Task: estimate the PBEsol+DMFT result for a sheet of NiSeS in R-3m (2 layers).
Answer: electronic heat capacity coefficient γ 4.065 mJ/(mol K²)

Task: estimate the PBEsol+DMFT result for Mo1 N1 Nb1 in P4/nmm, no. 129 (-2% biaxial strain in the (001) plane).
Answer: electronic heat capacity coefficient γ 1.860 mJ/(mol K²)

Q: What does PBEsol+DMFT give for S2 V1 in R-3m, no. 166 (+1.6% biaxial strain in the (0001) plane, other dimensions held)?
A: The electronic heat capacity coefficient γ is 10.146 mJ/(mol K²).

Q: What does PBEsol+DMFT give for Al3 Co2 Ni3 in Amm2, no. 38?
A: The electronic heat capacity coefficient γ is 44.416 mJ/(mol K²).